compound  symmetry  method  volume of the conventional unit cell (9 atoms) [Å³]
SiO2  P6222  CHGNet 0.3.0 (machine-learned potential)  126.5